| crystal | symmetry | method | superconducting Tc at mu* = 0.10 in the absence of 4f moments [K] | superconducting Tc at mu* = 0.16 in the absence of 4f moments [K] |
|---|---|---|---|---|
| HoPt | Pnma | DFT (r2SCAN) | 0.00 | 0.00 |